Computed values

L1₁-ordered PtCu by TM => unit cell volume (hexagonal axes) 80.39 Å³, number of atoms in the cell 6
La4Bi2O9 in P1, triclinic by hybrid DFT (HSE06) => unit-cell volume (Z = 1) 298.5 Å³
Ir4B5 in C2/m, monoclinic by DFT-PBE => volume of the conventional unit cell (Z = 2) 190.3 Å³, volume per atom 10.57 Å³
TaO(PO4) in P4/nmm, tetragonal by PBE0 => conventional cell volume 167.0 Å³, number of formula units Z 2, volume per atom 11.93 Å³
B1 TlCl by r2SCAN+rVV10 => cell volume 258.0 Å³, number of atoms in the cell 8
HfSn2GeO8 in Cmm2, orthorhombic by DFT-PBEsol => cell volume V (Z = 2) 277.4 Å³
CsCdCl2Br in P4/mmm, tetragonal by PET-OMat-S (machine-learned potential) => cell volume V 160.3 Å³, number of atoms in the cell 5
ZrCl in R-3m, rhombohedral by PBE+D3(BJ) => unit-cell volume (hexagonal axes) 266.1 Å³, number of atoms in the cell 12, volume per atom 22.17 Å³
α-Si3N4 by DFT-PBE => unit-cell volume (28 atoms) 301.8 Å³, volume per atom 10.78 Å³
Cu3Bi in Fm-3m, cubic by DFT-PBE => volume of the conventional unit cell 268.7 Å³, number of atoms in the cell 16
Cs2MgBrCl3 in Pnma, orthorhombic by HSEsol => unit-cell volume (Z = 4) 1000 Å³
ScAlO3 in R3m by SevenNet-0 (machine-learned potential) => unit-cell volume (hexagonal axes) 159.6 Å³, number of formula units Z 3, volume per atom 10.64 Å³
hcp Nb by PET-MAD-S 1.6 (machine-learned potential) => volume of the conventional unit cell 37.32 Å³, number of atoms in the cell 2
Nb4Ga3Al in Pmm2 by r2SCAN+SOC => volume of the conventional unit cell 132.3 Å³, number of formula units Z 1
Zr4CSb2P in P-3m1, trigonal by DFT-PBEsol => unit cell volume (8 atoms) 152.0 Å³
BaMg3O4 in P63/mmc, hexagonal by DFT (r2SCAN) => cell volume V 187.5 Å³, number of atoms in the cell 16
BaFe2O2S2 in Pmna, orthorhombic by DFT (r2SCAN) => volume of the conventional unit cell 279.0 Å³, number of formula units Z 2
In5AlSb6 in P3m1, trigonal by PET-OMAD-S (machine-learned potential) => unit-cell volume (12 atoms) 403.4 Å³, volume per atom 33.62 Å³
GeBiSbS4 in I-4m2, tetragonal by SevenNet-0 (machine-learned potential) => cell volume V 344.8 Å³, number of formula units Z 2
Pd5Zn2Cu in I4/mmm, tetragonal by HSE12 => volume of the unit cell (Z = 2) 228.1 Å³
Fe2Ti2O7 in Cm, monoclinic by r2SCAN+U => unit cell volume (44 atoms) 600.6 Å³, volume per atom 13.65 Å³
Ba2Cu2FeF11 in P32, trigonal by r2SCAN+U => volume of the unit cell (48 atoms) 670.6 Å³
RbYS2 in R-3m by DFT-PBE => unit cell volume (hexagonal axes, 12 atoms) 331.4 Å³
PbAc2MnO6 in Fm-3m, cubic by r2SCAN+U => unit cell volume (Z = 4) 580.4 Å³
SiSn in F-43m by SevenNet-l3i5 (machine-learned potential) => unit cell volume 223.6 Å³, number of formula units Z 4
MgZn2O3 in Imm2, orthorhombic by rigid-ion Morse (force field) => conventional cell volume (12 atoms) 141.7 Å³, volume per atom 11.81 Å³
BaNi(O2)2 in Immm, orthorhombic by r2SCAN+U+rVV10 => volume of the conventional unit cell 191.0 Å³, number of formula units Z 2
PbCdS2 in P3m1, trigonal by DFT-PBE => unit cell volume (Z = 1) 123.9 Å³, volume per atom 30.97 Å³
Pt5Ag4 in I4/mmm, tetragonal by DFT-PBEsol => cell volume 280.4 Å³, number of formula units Z 2, volume per atom 15.58 Å³
LaSc2S3 in P-3m1, trigonal by PET-OMat-S (machine-learned potential) => cell volume 120.8 Å³, number of atoms in the cell 6
TiW2Al2 in P4/mbm, tetragonal by DFT (LDA) => unit-cell volume 149.2 Å³, number of atoms in the cell 10
Na2MgZnH6 in P21/c by DFT (r2SCAN) => cell volume 204.8 Å³, number of formula units Z 2